* RbKLiAlF₆ [F-43m]: DFT (PBE) volume of the conventional unit cell (40 atoms) 534.4 Å³
* elemental silver [C2/m]: DFT (PBE) volume of the conventional unit cell (2 atoms) 35.55 Å³
* RbKSn₂O₃ [R-3m]: PBE+D3(BJ) volume of the conventional unit cell (hexagonal axes) 466.5 Å³, number of atoms in the cell 21
* Na₃Ag₃Sb₂ [R-3m]: HSE06 hybrid DFT volume of the conventional unit cell (hexagonal axes) 636.0 Å³, number of atoms in the cell 24
* La₂FeRu₂Ni [C2/m]: MACE-MPA-0 (machine-learned potential) volume of the conventional unit cell 218.5 Å³, number of formula units Z 2
* Al₃GaAs₂Sb₂ [Pmm2]: PBE+D3(BJ) volume of the conventional unit cell 209.7 Å³, number of formula units Z 1
* Ti₆ZnGa [Pm-3]: r2SCAN meta-GGA volume of the conventional unit cell (Z = 1) 128.5 Å³, volume per atom 16.06 Å³
* FeGaB [Cmcm]: r2SCAN meta-GGA volume of the conventional unit cell (Z = 4) 123.2 Å³
* La₂ScAlO₆ [R-3]: DFT (PBEsol) volume of the conventional unit cell (hexagonal axes, Z = 3) 357.1 Å³
* Ti3NbAl8 [Cm]: r2SCAN meta-GGA volume of the conventional unit cell 378.5 Å³, number of formula units Z 2, volume per atom 15.77 Å³
* ScPbIO₆ [P312]: MACE-MPA-0 (machine-learned potential) volume of the conventional unit cell (9 atoms) 138.6 Å³, volume per atom 15.40 Å³
* Na₂MoO₃ [C2/m]: PET-OMat-S (machine-learned potential) (remark: doubtful: it relaxed to a cell whose proportions differ from the given one's by over 8%) volume of the conventional unit cell (24 atoms) 293.9 Å³, volume per atom 12.25 Å³
* AuCrSnTe₅ [P2₁/m]: r2SCAN+rVV10 volume of the conventional unit cell (Z = 2) 474.9 Å³
* yttrium orthoniobate [C2/m]: HISS volume of the conventional unit cell 360.8 Å³, number of formula units Z 4
* Ba₂OSe [Pmn2₁]: r2SCAN+rVV10 volume of the conventional unit cell 228.3 Å³, number of atoms in the cell 8
* HfSn3O8 [P2/m]: r2SCAN+D3(BJ) volume of the conventional unit cell (Z = 1) 145.7 Å³